First-principles data

Calculations on yttrium aluminum phosphide (Y$_4$Al$_2$P) (C2/m) with r²SCAN yield an energy above hull of 66 meV/atom, a cohesive energy of 4.62 eV/atom, a states at Fermi level of 0.66 per eV per atom, an unenhanced Sommerfeld coefficient of 10.92 mJ/(mol K²) and a density of 4.01 g/cm³.
With r²SCAN, we obtain for Ca4BiAsO (I4mm) a vibrational entropy (50 K) of 26.6 J/(mol K), a vibrational entropy (100 K) of 82.6 J/(mol K), a vibrational entropy (200 K) of 173.6 J/(mol K), a vibrational entropy (298 K) of 235.9 J/(mol K), a vibrational entropy (600 K) of 352.8 J/(mol K) and a vibrational entropy (1000 K) of 441.0 J/(mol K).
Calculations on nickel tungsten selenide (NiWSe$_4$) (P2/c) (under uniaxial strain of -1.5% in the [100] direction) with PBEsol+DMFT yield an electronic heat capacity coefficient γ of 12.156 mJ/(mol K²).
With r²SCAN, we obtain for amorphous Ni41Cu24Al23P12 (remark: a learned potential made the glass) a states at Fermi level of 0.36 per eV per atom and a bare Sommerfeld coefficient of 1.01 ×10⁻⁴ k_B/K per atom.
With r2SCAN+rVV10, we obtain for sodium cerium selenide (Na$_5$Ce$_3$Se$_8$) (R$\bar{3}$m) an energy above hull of 15 meV/atom, a cohesive energy of 4.24 eV/atom, a states at Fermi level of 0.92 per eV per atom, an unenhanced Sommerfeld coefficient of 34.6 mJ/(mol K²) and a density of 4.63 g/cm³.
With r2SCAN+U, we obtain for Ba3Mn2ZrO9 (P63/mmc) a vibrational entropy (50 K) of 22 J/(mol K), a vibrational entropy (100 K) of 84 J/(mol K), a vibrational entropy (200 K) of 212 J/(mol K), a vibrational entropy (298 K) of 320 J/(mol K), a vibrational entropy (600 K) of 549 J/(mol K) and a vibrational entropy (1000 K) of 734 J/(mol K).
With r²SCAN, we obtain for the Y-Pd-Sn compound YPd$_2$Sn$_4$ (Pnma) an energy above hull of 52 meV/atom, a cohesive energy of 4.14 eV/atom, a states at Fermi level of 0.35 per eV per atom, an unenhanced Sommerfeld coefficient of 5.67 mJ/(mol K²), a density of 8.25 g/cm³ and a formation energy with spin-orbit coupling of -0.517 eV/atom.
Calculations on RhBO3 (R-3c) with r²SCAN yield an isochoric heat capacity (50 K) of 4.0 J/(mol K), an isochoric heat capacity (100 K) of 20.5 J/(mol K), an isochoric heat capacity (200 K) of 52.0 J/(mol K), an isochoric heat capacity (298 K) of 73.5 J/(mol K), an isochoric heat capacity (600 K) of 103.5 J/(mol K) and an isochoric heat capacity (1000 K) of 116.0 J/(mol K).
With PBEsol+DMFT, we obtain for the Co-Ni-Cu compound CoNiCu (P3m1) (P = 12 GPa) an electronic heat capacity coefficient γ of 43.56 mJ/(mol K²).
With r²SCAN, we obtain for the Mo-Co-Rh compound Mo$_2$Co$_3$Rh$_3$ (Pm) an energy above hull of 67 meV/atom, a cohesive energy of 5.30 eV/atom, a states at Fermi level of 0.61 per eV per atom, an unenhanced Sommerfeld coefficient of 11.44 mJ/(mol K²) and a density of 10.84 g/cm³.
Calculations on the Ni-Zn-Al compound Ni$_6$ZnAl (P4/mmm) with r²SCAN yield an energy above hull of 11 meV/atom, a cohesive energy of 4.39 eV/atom, a states at Fermi level of 0.57 per eV per atom, an unenhanced Sommerfeld coefficient of 10.80 mJ/(mol K²) and a density of 8.39 g/cm³.
With r²SCAN, we obtain for the Sr-Pd-Pt-Sn compound Sr$_2$Pd$_3$PtSn$_4$ (P$\bar{4}$m2) an energy above hull of 11 meV/atom, a cohesive energy of 4.23 eV/atom, a states at Fermi level of 0.44 per eV per atom, an unenhanced Sommerfeld coefficient of 10.4 mJ/(mol K²), a density of 8.32 g/cm³ and a formation energy with spin-orbit coupling of -0.757 eV/atom.
Calculations on Ru$_2$BC$_3$ (Fmm2) with PBEsol+DMFT yield an electronic heat capacity coefficient γ of 9.522 mJ/(mol K²).
With PBEsol+DMFT, we obtain for vanadium telluride (VTe$_2$) (P$\bar{3}$m1) an electronic heat capacity coefficient γ of 22.149 mJ/(mol K²).
Calculations on LaNiBi (F-43m) with r²SCAN yield a vibrational entropy (50 K) of 20.4 J/(mol K), a vibrational entropy (100 K) of 56.1 J/(mol K), a vibrational entropy (200 K) of 102.9 J/(mol K), a vibrational entropy (298 K) of 131.7 J/(mol K), a vibrational entropy (600 K) of 183.6 J/(mol K) and a vibrational entropy (1000 K) of 221.7 J/(mol K).
Calculations on the Ru-Pt compound Ru$_3$Pt (I4/mmm) with PBEsol+DMFT yield an electronic heat capacity coefficient γ of 11.292 mJ/(mol K²).
Calculations on VSiTe (P4/nmm) with PBEsol+DMFT yield an electronic heat capacity coefficient γ of 6.930 mJ/(mol K²).
With r2SCAN+rVV10, we obtain for non-crystalline Ge$_{15}$Se$_{85}$ (remark: a learned potential made the glass) a vibrational entropy at 300 K of 5.10 k_B per atom and a zero-point energy of 26.4 meV/atom.
With r²SCAN, we obtain for the Sc-Zr-Ni-Ir compound ScZrNiIr (F$\bar{4}$3m) an energy above hull of 41 meV/atom, a cohesive energy of 6.12 eV/atom, a states at Fermi level of 0.70 per eV per atom, an unenhanced Sommerfeld coefficient of 6.64 mJ/(mol K²), a density of 9.61 g/cm³ and a formation energy with spin-orbit coupling of -0.744 eV/atom.
With r²SCAN, we obtain for the Ba-In-Ga-Sn compound Ba$_2$In$_3$Ga$_4$Sn (P$\bar{4}$m2) an energy above hull of 29 meV/atom, a cohesive energy of 3.06 eV/atom, a states at Fermi level of 0.28 per eV per atom, an unenhanced Sommerfeld coefficient of 6.5 mJ/(mol K²), a density of 6.35 g/cm³ and a formation energy with spin-orbit coupling of -0.472 eV/atom.
Calculations on the Zr-Ru-Pd compound Zr$_4$Ru$_3$Pd (Pmmm) with r²SCAN yield an energy above hull of 49 meV/atom, a cohesive energy of 6.38 eV/atom, a states at Fermi level of 0.63 per eV per atom, an unenhanced Sommerfeld coefficient of 11.92 mJ/(mol K²) and a density of 9.13 g/cm³.
Calculations on sodium cerium hafnium telluride (Na$_2$CeHfTe$_4$) (P2/m) with r2SCAN+rVV10 yield an energy above hull of 62 meV/atom, a cohesive energy of 4.15 eV/atom, a states at Fermi level of 0.48 per eV per atom, an unenhanced Sommerfeld coefficient of 9.04 mJ/(mol K²), a density of 5.99 g/cm³ and a formation energy with spin-orbit coupling of -1.220 eV/atom.
Calculations on Ta3ZnC2 (P63/mmc) with r²SCAN yield an energy above hull of 68 meV/atom, a cohesive energy of 7.29 eV/atom, a states at Fermi level of 0.38 per eV per atom, an unenhanced Sommerfeld coefficient of 5.34 mJ/(mol K²), a density of 13.23 g/cm³ and a formation energy with spin-orbit coupling of -0.524 eV/atom.
With r²SCAN, we obtain for Sr$_4$OF$_6$ (P4$_2$/nmc) a vibrational entropy (50 K) of 22 J/(mol K), a vibrational entropy (100 K) of 85 J/(mol K), a vibrational entropy (200 K) of 211 J/(mol K), a vibrational entropy (298 K) of 305 J/(mol K), a vibrational entropy (600 K) of 486 J/(mol K) and a vibrational entropy (1000 K) of 624 J/(mol K).